SrGeB2O6 (P21/c)
functional: r²SCAN
enthalpy of formation: -2.55 eV per atom

BeNa2GeO4 (I-4)
functional: r2SCANh
enthalpy of formation: -2.21 eV per atom

HfTiSi2 (Pmmm)
functional: PET-OMat-S (machine-learned potential)
enthalpy of formation: -0.47 eV per atom

Hg6Si3Te11 (P1)
functional: r²SCAN
enthalpy of formation: -0.12 eV per atom

Th2SeS2 (Pnma), NM calculation
functional: r2SCAN+rVV10
enthalpy of formation: -2.16 eV per atom

LaBN (Cmcm)
functional: r²SCAN
enthalpy of formation: -1.22 eV per atom

Yb2Ge (Fm-3m)
functional: r²SCAN
enthalpy of formation: -0.68 eV per atom

Sc4CI4Cl (C2/m)
functional: r2SCAN+rVV10
enthalpy of formation: -1.32 eV per atom

LiB3 (P42/mmc)
functional: r²SCAN
enthalpy of formation: -0.26 eV per atom

cinnabar (HgS) (P3121)
functional: r2SCAN+D4
enthalpy of formation: -0.25 eV per atom
lab value: formation enthalpy = -58.2 kJ/mol (α (cinnabar), 298 K)

Be2OF2 (Cmc21)
functional: r2SCAN+rVV10
enthalpy of formation: -3.28 eV per atom

Cs3Co4O8 (P1)
functional: r2SCAN+U
enthalpy of formation: -1.30 eV per atom

Hf3K4Se14 (C2/c)
functional: r2SCAN+rVV10
enthalpy of formation: -1.15 eV per atom

Lu7Pd2Te2 (Imm2)
functional: PBE
enthalpy of formation: -0.80 eV per atom

CaAgSi2 (Cmcm)
functional: r²SCAN
enthalpy of formation: -0.35 eV per atom

cristobalite-type BPO4 (I-4)
functional: BLYP
enthalpy of formation: -2.24 eV per atom

LuTeF (Pnma)
functional: r2SCAN+rVV10
enthalpy of formation: -2.81 eV per atom

Cd5PtY3 (P-6)
functional: PBEsol
enthalpy of formation: -0.58 eV per atom

TiHf2C3 (P-3m1)
functional: PBE
enthalpy of formation: -0.91 eV per atom

IrAc3 (Pnma)
functional: r²SCAN
enthalpy of formation: -0.48 eV per atom

K2MoBr4 (P4/mmm)
functional: r2SCAN+U+rVV10
enthalpy of formation: -1.42 eV per atom

Zn2MgS3 (Cmc21)
functional: r2SCAN+rVV10
enthalpy of formation: -1.19 eV per atom

SnPb2Se2Te (I4/mmm)
functional: PBEsol
enthalpy of formation: -0.44 eV per atom

Ti3N2H2 (R-3m)
functional: r²SCAN
enthalpy of formation: -1.37 eV per atom

PdRaH2 (P4/mbm)
functional: r²SCAN
enthalpy of formation: -0.51 eV per atom

CdNi2Ru (Fm-3m)
functional: PBE
enthalpy of formation: 0.29 eV per atom

SrMgSn (Pnma)
functional: r2SCAN+rVV10
enthalpy of formation: -0.69 eV per atom

Al2SrSe4 (Cccm)
functional: r2SCAN+rVV10
enthalpy of formation: -1.47 eV per atom

YNiPtSnSi (P4/nmm)
functional: r²SCAN
enthalpy of formation: -0.86 eV per atom

HfZrC (R3m)
functional: r²SCAN
enthalpy of formation: -0.77 eV per atom

NiCo3Zr2 (R-3m)
functional: r²SCAN
enthalpy of formation: -0.26 eV per atom

GdSbTe (P4/nmm)
functional: r²SCAN
enthalpy of formation: -1.28 eV per atom